Simulation summary

At the r2SCAN level, CuRh2B in Cmcm, No. 63 shows a heat of formation of -0.3 eV atom⁻¹.

According to revTPSS, AlHf3N2 in Immm, No. 71 (remark: doubtful: it includes the strain energy of another functional's geometry) has a heat of formation of -0.9 eV atom⁻¹.

According to r2SCAN, corrected for spin-orbit coupling, Ta4AlC3 in P63/mmc has a heat of formation of -0.7 eV atom⁻¹.

At the r2SCAN+U level, FeCuLa2O5 in P-6m2, No. 187 shows a heat of formation of -2.6 eV atom⁻¹.

At the r2SCAN level, Al4Sr3Ge2 in P-62m, No. 189 shows a heat of formation of -0.4 eV atom⁻¹.

At the r2SCANh level, Hf(CN2)2 (hafnium carbodiimide) in Pbcn, No. 60 shows a heat of formation of -0.6 eV atom⁻¹.

At the r2SCAN+rVV10 level, BaHfS3 (barium hafnium sulfide) in R-3, No. 148 shows a heat of formation of -2.1 eV atom⁻¹.

At the rev-vdW-DF2 level, rock-salt sodium hydride shows a heat of formation of -0.3 eV atom⁻¹. In the lab, it shows a formation enthalpy of -56 kJ/mol (298 K, calorimetry).